Computed values

With r2SCAN+rVV10, we obtain for Na3TlPa2Te6 (C2/m) a total moment μ_tot of 0.00 μB per formula unit.